r²SCAN gives Co2Pd9Au in P4/mmm a d_NN(Co–Pd) of 2.67 Å, a Pd–Pd nearest-neighbor distance of 2.71 Å and a d_NN(Pd–Au) of 2.74 Å.
r2SCAN+rVV10 predicts that C5H7NO5S in P21/c has a d_NN(H–O) of 1.00 Å, a d_NN(H–N) of 1.03 Å, a d_NN(C–H) of 1.08 Å, a d_NN(C–O) of 1.32 Å and a d_NN(O–S) of 1.45 Å.
r2SCAN+rVV10 predicts that C13H17NOS in P-1, No. 2 has a d_NN(C–H) of 1.08 Å, a d_NN(C–N) of 1.33 Å, a C–C nearest-neighbor distance of 1.39 Å, a d_NN(C–O) of 1.42 Å and a d_NN(C–S) of 1.68 Å.
r2SCAN+rVV10 predicts that Bi2DyS6Tl3 in C2/m, No. 12 has a d_NN(Dy–S) of 2.75 Å, a d_NN(Bi–S) of 2.83 Å and a d_NN(Tl–S) of 3.17 Å.
r²SCAN gives Ga4Mn2Ti in I4/mmm, No. 139 a Ga–Ga nearest-neighbor distance of 2.54 Å, a Mn–Mn nearest-neighbor distance of 2.57 Å and a d_NN(Ti–Ga) of 2.68 Å.
r²SCAN predicts that AuEu in Pnma, No. 62 has an Au–Au nearest-neighbor distance of 2.98 Å and a d_NN(Eu–Au) of 3.16 Å.
r²SCAN predicts that Au8In2Si in Cm, No. 8 has a d_NN(Au–Si) of 2.39 Å and a d_NN(Au–In) of 2.80 Å.
r²SCAN gives AsO12Y6 in R-3, No. 148 a d_NN(As–O) of 1.88 Å and a d_NN(Y–O) of 2.18 Å.
r2SCAN+U gives Cr2Cu3O8 in P-1, No. 2 a d_NN(Cr–O) of 1.63 Å and a d_NN(Cu–O) of 1.92 Å.
r2SCAN+rVV10 gives K3Bi3SnS8 in R-3m a d_NN(Sn–S) of 2.60 Å, a d_NN(Bi–S) of 2.82 Å and a d_NN(K–S) of 3.16 Å.
r²SCAN predicts that HfVZn4 in F-43m, No. 216 has a Zn–Zn nearest-neighbor distance of 2.52 Å, a d_NN(Hf–Zn) of 2.95 Å and a d_NN(V–Zn) of 2.95 Å.
r2SCAN+rVV10 gives BaNpPdTe3 in P21/m, No. 11 a d_NN(Pd–Te) of 2.66 Å, a d_NN(Np–Te) of 3.07 Å and a d_NN(Ba–Te) of 3.47 Å.
r²SCAN predicts that Rb2Pb2O3 in I213 has a d_NN(Pb–O) of 2.18 Å and a d_NN(Rb–O) of 2.98 Å.
r2SCAN+rVV10 gives PbInNpBr6 in P-31c a d_NN(Np–Br) of 2.90 Å, a d_NN(Pb–Br) of 3.02 Å and a d_NN(In–Br) of 3.25 Å.
r²SCAN gives B4Pr in P4/mbm, No. 127 a B–B nearest-neighbor distance of 1.71 Å and a d_NN(Pr–B) of 2.80 Å.
r2SCAN+rVV10 gives Fr5InCl6 in C2/m a d_NN(In–Cl) of 3.26 Å and a d_NN(Fr–Cl) of 3.47 Å.
r²SCAN predicts that Al3CuPd2Y3 in P-62m, No. 189 has a d_NN(Cu–Al) of 2.59 Å, a d_NN(Pd–Al) of 2.80 Å and a d_NN(Y–Cu) of 2.92 Å.
r²SCAN gives O6Ra3Tl2 in I4/mmm, No. 139 a d_NN(Tl–O) of 2.17 Å and a d_NN(Ra–O) of 2.64 Å.
r2SCAN+rVV10 gives CuNiTe2 in P-4m2 a d_NN(Cu–Te) of 2.54 Å and a d_NN(Ni–Te) of 2.54 Å.
r2SCAN+U predicts that AlF6LiMn in P-31c, No. 163 has a d_NN(Al–F) of 1.81 Å, a d_NN(Li–F) of 1.98 Å and a d_NN(Mn–F) of 2.14 Å.
r²SCAN predicts that C2InTi3 MAX phase has a d_NN(Ti–C) of 2.08 Å and a d_NN(Ti–In) of 3.03 Å.
r²SCAN gives BGa2Pt6 in Fm-3m, No. 225 a d_NN(Pt–B) of 2.07 Å and a d_NN(Pt–Ga) of 2.85 Å.
r2SCAN+rVV10 gives Br4InNa in P212121, No. 19 a d_NN(In–Br) of 2.52 Å and a d_NN(Na–Br) of 2.93 Å.
r2SCAN+rVV10 predicts that HfK3S3 in C2/m, No. 12 has a d_NN(Hf–S) of 2.38 Å and a d_NN(K–S) of 2.99 Å.